Crystal & Symmetry & Functional & Result \\
\hline
orthorhombic MgPdIr2O6 & #65 & r2SCAN & elastic constant C44 19.0 GPa; elastic constant C55 52.4 GPa; elastic constant C66 96.7 GPa \\
tetragonal YPd2Pt & #123 & r2SCAN & elastic constant C11 213 GPa; elastic constant C12 137 GPa; elastic constant C13 116 GPa; elastic constant C33 210 GPa; elastic constant C44 78.3 GPa; elastic constant C66 83.2 GPa \\